crystal; space group; functional; remark; result
CaInGa2; P4/mmm, No. 123; r2SCAN; -; "unit cell volume 87.16 Å³; number of atoms in the cell 4; volume per atom 21.79 Å³"
TaMo3Rh2Co2; Fmm2; r2SCAN; -; "unit cell volume 445.1 Å³; number of atoms in the cell 32"
PtTe; R-3m, No. 166; rev-vdW-DF2; -; "unit cell volume (hexagonal axes) 277.9 Å³; number of formula units Z 6"
BiPSe3; P21/m, No. 11; PET-MAD-S 1.6 (machine-learned potential); doubtful: it relaxed to a cell whose proportions differ from the given one's by over 8%; "unit cell volume (10 atoms) 268.5 Å³; volume per atom 26.85 Å³"
TiWN; P4/nmm; PET-MAD-S 1.6 (machine-learned potential); -; unit cell volume (6 atoms) 71.76 Å³
BaCa3Zr4O12; P-42m, No. 111; r2SCAN; -; "unit cell volume 272.6 Å³; number of atoms in the cell 20"
Ni3Pt9Al4; Amm2, No. 38; SevenNet-l3i5 (machine-learned potential); -; "unit cell volume 457.6 Å³; number of formula units Z 2"
NiPtBi2; P-3m1, No. 164; r2SCAN+rVV10; -; "unit cell volume (4 atoms) 83.32 Å³; volume per atom 20.83 Å³"
Bi14O16(SO2)(SO4)4; C2, No. 5; r2SCAN+rVV10; -; unit cell volume (Z = 2) 1572 Å³
ordered Si0.75Ge0.25; P-4m2, No. 115; Tersoff (force field); -; "unit cell volume 82.56 Å³; number of atoms in the cell 4; volume per atom 20.64 Å³"
Rh2O3(II)-type indium(III) oxide; -; r2SCANh; -; unit cell volume (Z = 4) 244.2 Å³
Cs2CdSn4; Imm2, No. 44; r2SCAN+rVV10; -; unit cell volume (Z = 2) 654.4 Å³
rock-salt LaN; Fm-3m; r2SCAN; -; "unit cell volume 149.3 Å³; number of formula units Z 4"
Ba7Mg26P7; P4/mmm; PBEsol; -; unit cell volume (40 atoms) 1048 Å³
In2Si2TeS5; Cm, No. 8; HSE06+D3(BJ); -; unit cell volume (20 atoms) 445.2 Å³
NbNi15Cu4; P4/mmm, No. 123; r2SCAN; -; unit cell volume (20 atoms) 219.4 Å³